Simulation summary

Cu2AsTe4 [P-42m] by r2SCAN+rVV10 => dNN(Cu–Te) 2.52 Å, dNN(As–Te) 2.64 Å
CoTeS2 [R-3m] by r2SCAN => dNN(Co–S) 2.27 Å, dNN(Te–S) 2.66 Å
Rb4SiO4 (rubidium orthosilicate) [P-1] by r2SCAN => dNN(Si–O) 1.66 Å, dNN(Rb–O) 2.69 Å
C5H7CdCl2N3O3 [P-1] by r2SCAN+rVV10 => dNN(H–Cl) 2.30 Å, dNN(Cd–Cl) 2.57 Å
Ca2Pd5Al2Sn [P4/mbm] by r2SCAN => dNN(Pd–Al) 2.47 Å, dNN(Pd–Sn) 2.85 Å, dNN(Ca–Al) 2.91 Å
ScMoFe4 [F-43m] by r2SCAN => first-neighbor distance r(Fe–Fe) 2.44 Å, dNN(Mo–Fe) 2.86 Å, dNN(Sc–Fe) 2.86 Å
La2Ni2Ag3 [C2/m] by r2SCAN => first-neighbor distance r(Ni–Ni) 2.39 Å, dNN(Ni–Ag) 2.68 Å, dNN(La–Ni) 2.90 Å
Ba2ScWO6 [R-3m] by r2SCAN+U => dNN(W–O) 1.98 Å, dNN(Sc–O) 2.12 Å, dNN(Ba–O) 2.87 Å
Y2AgAuS4 [P-6m2] by r2SCAN+rVV10 => dNN(Au–S) 2.28 Å, dNN(Ag–S) 2.34 Å, dNN(Y–S) 2.73 Å
C22H32CoN2O10 [P1] by r2SCAN+rVV10 => dNN(H–O) 0.98 Å, dNN(H–C) 1.08 Å, dNN(C–O) 1.25 Å, first-neighbor distance r(C–C) 1.38 Å, dNN(N–C) 1.47 Å, dNN(Co–O) 2.07 Å
Ti2Te3 [P-31c] by r2SCAN+rVV10 => dNN(Ti–Te) 2.77 Å
Pt3Cu2Zn [P-3m1] by r2SCAN => dNN(Pt–Cu) 2.58 Å, dNN(Pt–Zn) 2.60 Å
Na3N (sodium nitride) [Pnma] by r2SCAN => dNN(Na–N) 2.34 Å
Ac6US12 [R-3] by r2SCAN+rVV10 => dNN(U–S) 2.57 Å, dNN(Ac–S) 2.89 Å
Zn3CoAl8O16 [P-4m2] by r2SCAN+U => dNN(Al–O) 1.91 Å, dNN(Zn–O) 1.95 Å, dNN(Co–O) 1.96 Å
V2WAl [P4/mmm] by r2SCAN => dNN(V–Al) 2.66 Å, dNN(V–W) 2.66 Å
LaCo2Si [R-3m] by r2SCAN => dNN(Co–Si) 2.36 Å, dNN(La–Co) 2.81 Å
Ba3RhZn2 [Pnma] by r2SCAN => dNN(Rh–Zn) 2.58 Å, dNN(Ba–Rh) 3.21 Å, dNN(Ba–Zn) 3.23 Å
Ba6As2PS [P21/c] by r2SCAN+rVV10 => dNN(Ba–S) 3.09 Å, dNN(Ba–P) 3.10 Å, dNN(Ba–As) 3.34 Å
Sc6SiP2S3 [C2/m] by r2SCAN => dNN(Sc–P) 2.60 Å, dNN(Sc–Si) 2.63 Å, dNN(Sc–S) 2.66 Å
Au2TiTe3 [C2/m] by r2SCAN+rVV10 => dNN(Au–Te) 2.64 Å, dNN(Ti–Te) 2.78 Å
SrLa3Ni8 [R3m] by r2SCAN => first-neighbor distance r(Ni–Ni) 2.56 Å, dNN(La–Ni) 3.00 Å, dNN(Sr–Ni) 3.03 Å
RbPbO2 [P-1] by r2SCAN => dNN(Pb–O) 2.14 Å, dNN(Rb–O) 2.81 Å
CeYbCuTe3 [Cmcm] by r2SCAN+rVV10 => dNN(Cu–Te) 2.62 Å, dNN(Ce–Te) 3.15 Å, dNN(Yb–Te) 3.18 Å